Simulation summary

| crystal | space group | method | result |
|---|---|---|---|
| SrLa3Co2Ti2O12 | C222 | r2SCAN+U | density 6.27 g/cm³ |
| ilmenite-type CuVO3 | R-3 | r2SCAN+U | density 5.35 g/cm³; energy above competing phases 13 meV/atom |
| Ba₉Cd₄Sb₈Te | Pbam | r2SCAN+rVV10 | density 5.64 g/cm³; energy above competing phases 29 meV/atom; cohesive energy 3.42 eV/atom |
| MnGe₂ | I4/mcm | r²SCAN | density 7.28 g/cm³; energy above competing phases 172 meV/atom; cohesive energy 3.59 eV/atom; states at Fermi level 0.46 per eV per atom |